First-principles data

| Compound | Space group | Case | Functional | Result | observed |
|---|---|---|---|---|---|
| Ga2AlAs3 | P3m1 | - | CAM-B3LYP | calculated band gap 4.02 eV | - |
| TiMnO4 | I-4m2, #119 | substitutional Fe on the Mn site, 1 in 5 | rSCAN | net spin moment of the cell 16 μB; largest spin moment on one atom 3.308 μB | - |
| Nb2Rh2InSb | I-42d, #122 | - | HSE06 | calculated band gap 0.86 eV | - |
| Cu3ZnF7 | R3m, #160 | - | r2SCAN | site moments (Cu) 0.55 μB | - |
| TiNiRuGa | F-43m, #216 | - | r2SCAN | interband ε2 (3 eV) 23; interband ε2 (5 eV) 11 | - |
| Mg5ZnO6 | P4/mmm, #123 | +3% biaxial strain in the (001) plane | RS-DDH | calculated smallest direct gap 6.258 eV | - |
| PbGe2I6 | R-3m, #166 | - | r²SCAN+rVV10 | distance to the next valence band 0.01 eV | - |
| Ba7InSb2O2 | I4/mmm, #139 | - | r²SCAN+rVV10 | states at Fermi level with spin-orbit coupling 0.12 per eV per atom | - |
| AuAsP2O8 | C2/m, #12 | - | r²SCAN shifted to the HSE06 gap + spin-orbit coupling | refractive index at 589 nm (at 33° from a) 1.74; refractive index at 589 nm (along b) 1.74; refractive index at 589 nm (at 43° from c) 1.84 | - |
| La2CuP2O | C2/m | - | HSE06 | calculated least direct gap 0.47 eV; calculated band gap with spin-orbit coupling 0.31 eV; calculated least direct gap with spin-orbit coupling 0.47 eV | - |
| cubic dicalcium silicide | - | +3% uniaxial strain along [001] | r2SCAN | calculated smallest direct gap 0.674 eV | unstrained Ca2Si (Pnma): band gap 0.9 eV (298 K) |
| BiAl2S4 | P4/nnc | at 300 K | r2SCAN | median speed (heat carriers along the worst direction) 1.6 km/s; median lifetime (heat carriers along the worst direction) 50 ps | - |
| ZnMo2O7 | P21 | - | r2SCAN | mean Bader charge (Zn) 1.47 e; mean Bader charge (Mo) 2.77 e; mean Bader charge (O) -1.00 e | - |
| V8Ga4CN3 | P-3m1, #164 | - | r2SCAN | density 6.61 g/cm³; energy above competing phases 8 meV/atom; cohesive energy 5.21 eV/atom; states at Fermi level 0.68 per eV per atom | - |
| Nb3V3O8 | P21/m, #11 | gap: HSE06, wavelength: 1550, thickness: 500 | r²SCAN+U | calculated Kane energy of the transition across the least direct gap 0.20 eV | - |
| hexagonal Si3N4(11-20)/TiO2(110) (P42/mnm) heterojunction | - | - | r²SCAN+rVV10 with HSE06 band edges | valence offset (film less substrate) -0.362 eV; conduction offset (film less substrate) 2.05 eV | - |